First-principles data

LiAu(IO3)4 [P-1, #2]; r²SCAN; decomposition energy (negative if stable) 16 meV atom⁻¹
CsCuBr3 [C2221, #20]; r2SCAN+rVV10; calculated density 4.84 g/cm³; decomposition energy (negative if stable) 5 meV atom⁻¹
Y8As3I8 [P2/m]; r2SCAN+rVV10 (remark: the magnetic order is undecided); net spin moment 0.00 Bohr magnetons per atom
Nd3TaO7 [C2221, #20]; r²SCAN; calculated density 7.45 g/cm³; decomposition energy (negative if stable) -33 meV atom⁻¹
CaAl2O(BO3)2 [R32, #155]; r²SCAN; calculated E_g (direct) 5.40 eV
CuHgAlCl6 [C2, #5]; r2SCAN+D4; calculated density 3.50 g/cm³
TlBO3 [R-3c, #167]; HSE; ΔH_f -1.57 eV per atom
BaSrO2 [P4/mmm]; GW (G0W0@LDA); calculated VBM–CBM gap 4.04 eV
Tc3BeAlSi4 [Imm2, #44]; r²SCAN; ΔH_f -0.58 eV per atom
K3SiF7 [P4/mbm]; r2SCAN+rVV10; lowest zone-centre optical mode frequency 37 cm^-1; wavenumber of the highest vibrational mode at the Brillouin zone center with TO–LO splitting 805 cm^-1
YBi2O4F [P4/mmm, #123]; PET-OMat-S (machine-learned potential) (remark: without LO-TO splitting); highest Γ-point phonon frequency 541 cm^-1
HfTaTi2N4 [I-4m2, #119]; PET-MAD-S 1.6 (machine-learned potential); lowest ω_opt(Γ) (< 0 if imaginary) -67.56 cm^-1
Si3O4BrCl3 [C2, #5]; DD-r2SCANH with spin-orbit coupling; calculated VBM–CBM gap 9.76 eV
L12 MnNi3 [Pm-3m], double counting: fixed, kelvin: 1200; PBEsol+DMFT at 1200 K with a fixed double counting, paramagnetic; DMFT spectral gap in the paramagnetic state 0.0 eV; largest long-lived local moment along one axis in paramagnetic DMFT 3.4 Bohr magnetons; largest instantaneous local magnetic moment along one axis from DMFT 3.59 Bohr magnetons [experiment: MnNi3 (ordered fcc, Pm-3m): band gap 0 eV (metallic, no gap)]
LiBe2(BO3)F2 [C2, #5]; HSE; calculated VBM–CBM gap 8.07 eV
TiIrSn [F-43m]; r²SCAN; calculated density 10.14 g/cm³; cohesive energy of the solid 5.69 eV per atom; DOS at E_F 0.86 per eV per atom